First-principles data

thallium hexachloroplatinate in Fm$\bar{3}$m, cubic
functional: r²SCAN with spin–orbit coupling
Seebeck coefficient at zero doping and T = 900 K: -488 uV/K

Na$_3$Mn$_2$PuO$_6$ in C2/m, monoclinic
functional: r²SCAN+U
E_above_hull: 29 meV/atom
ρ: 5.84 g/cm³
energy of formation including the spin-orbit interaction: -2.347 eV per atom

TaMnNi in Imma, orthorhombic
functional: r2SCAN
single-crystal elastic constant C11: 321 GPa
single-crystal elastic constant C12: 83.1 GPa
single-crystal elastic constant C13: 128 GPa
single-crystal elastic constant C22: 359 GPa
single-crystal elastic constant C23: 120 GPa
single-crystal elastic constant C33: 326 GPa

Pt$_9$Sn$_2$Ge in P4/mmm, tetragonal
functional: r2SCAN
mean interband ε″ (800–2500 nm): 18

CaIn2S4 in Cccm, Li on Ca's site
functional: r²SCAN with HSE06 band edges
remark: further charges may be stable
transition level ε(0/-) measured from the VBM: 0.52 eV
transition level ε(0/-) measured down from the CBM: 2.59 eV

CoCd$_2$ in Fddd, orthorhombic
functional: MACE-MPA-0 (machine-learned potential)
formation energy from the elements: 0.18 eV per atom

GaVO4 in I-4
functional: mBEEF
average volume per atom: 20.0 Å3/atom

Zr$_2$IrGe$_2$ in C2/m, monoclinic
functional: r2SCAN
Zr 4d orbital occupancy per atom: 3.0
mean energy of the filled zirconium 4d states measured from the Fermi level: -2.37 eV
Ir 5d orbital occupancy per atom: 8.0
mean energy of the filled iridium 5d states measured from the Fermi level: -3.36 eV
Ge 4s orbital occupancy per atom: 1.3
mean energy of the filled germanium 4s states measured from the Fermi level: -9.46 eV

Sr4Ag9In13 in P-6m2
functional: r2SCAN
ρ × λ (worst axis): 32.6 ×10⁻¹⁶ Ω m²

Au$_4$Al$_2$Sn in R$\bar{3}$m, rhombohedral
functional: r2SCAN
Sn 5p orbital occupancy per atom: 2.6
mean energy of the filled tin 5p states measured from the Fermi level: -3.49 eV

Sc$_4$Pd$_5$Pt$_4$ in I4/m, tetragonal
functional: r2SCAN
D(E$_F$): 0.41 per eV per atom

Cd$_4$BeS$_5$ in I$\bar{4}$, tetragonal
functional: r2SCAN
effective longitudinal optical phonon frequency: 38 meV

Mn$_2$NiPd$_6$ in Fmmm, orthorhombic
functional: r2SCAN
remark: metallic, and in good metals electrons carry most of the heat
Pugh's ductility index (B/G): 2.78
compressional wave velocity: 4.77 km/s
speed of sound (transverse waves): 2.35 km/s
average sound velocity: 2.64 km/s
θ$_D$: 324 K
κ$_{ph}$,min: 0.89 W/(m·K)

Ti$_5$C$_4$O in C2/m, monoclinic
functional: r2SCAN
ρ × λ (worst axis): 14.7 ×10⁻¹⁶ Ω m²

Na$_3$MoO$_4$ in I$\bar{4}$2m, tetragonal, on the lattice of Na3CrO4
functional: TM
net spin moment: 0.12 μ_B/atom

La3InS6 in P21212
functional: r2SCAN
Raman shift Δν̃ of the most intense peak: 349 cm⁻¹
percent area of the most intense Raman band: 22
absolute Raman scattering efficiency of the strongest line: 540 ×10⁻⁹ per cm per sr
total Raman scattering efficiency: 2500 ×10⁻⁹ per cm per sr
average electronic dielectric constant: 6.97

K$_3$NdV$_2$O$_8$ in P2$_1$/m, monoclinic
functional: r2SCAN
ρ: 3.69 g/cm³
energy above the lowest-energy combination of other phases: -37 meV/atom

K3ErSi3O8(OH)2 in Pnma
functional: r2SCAN
Si 3p orbital occupancy per atom: 0.9
silicon 3p band centre (filled states only, valence band top at zero): -3.76 eV
O 2p orbital occupancy per atom: 5.1
oxygen 2p band centre (filled states only, valence band top at zero): -2.09 eV

BeZnGe$_2$As$_4$ in I$\bar{4}$, tetragonal
functional: HSE06
calculated E$_g$: 1.30 eV

Zn$_2$BiI in P4/mmm, tetragonal
functional: TM
DOS near E$_F$ (about ±0.2 eV): 0.316 states/eV per atom
average Fermi velocity: 8.991 10⁵ m/s

NaCaMgFeSi4O12 in C2
functional: r²SCAN+U, with HSE06's ε∞
low-frequency dielectric constant: 8.3

SrNb$_2$O$_6$(010) [P2$_1$/c] grown on CuAlSe$_2$(110) [I$\bar{4}$2d]
functional: r²SCAN+rVV10 with HSE06 band edges
valence band lineup (SrNb$_2$O$_6$ measured from CuAlSe$_2$): -2.86 eV
conduction band lineup (SrNb$_2$O$_6$ measured from CuAlSe$_2$): -0.664 eV

Sr$_9$H$_{14}$O$_2$ in P$\bar{3}$, trigonal
functional: r2SCAN
average Bader volume of Sr: 20.5 Å3
average Bader volume of O: 19.4 Å3
average Bader volume of H: 16.9 Å3

KTlO in C2/m, monoclinic, -3.6% uniaxial strain along [010]
functional: LDA
m$_h$* (harmonic average over directions): 1.443 m_0